First-principles data

compound & symmetry & case & method & result \\
\hline
Ga$_{0.104}$In$_{0.896}$Se & P-6m2, no. 187 & substitutionally disordered alloy & r2SCAN+rVV10 & mean nearest-neighbour In–In distance 2.78 Å; mean In–Ga NN distance 2.63 Å; mean In–Se NN distance 2.64 Å; mean Ga–Se NN distance 2.47 Å \\
Ni$_{0.5}$V$_{0.5}$B & Cmcm, no. 63 & substitutionally disordered alloy & r2SCAN & mean V–B NN distance 2.22 Å; mean Ni–B NN distance 2.20 Å \\
SrW0.25Cr0.75O4 & I41/a & random alloy & r2SCAN & mean W–O NN distance 1.78 Å; mean Cr–O NN distance 1.64 Å \\